First-principles data

AlS (P2/m, No. 10) | r2SCAN | atomic volume: 23.4 Å3/atom
LaFe2Ge (P63/mmc) | PBEsol | atomic volume: 18.4 Å3/atom
Ir$_5$Mn (C2/m, No. 12) | r2SCAN | atomic volume: 14.0 Å3/atom
HfZrTi2S4Se4 (C2/m) | rev-vdW-DF2 | atomic volume: 21.7 Å3/atom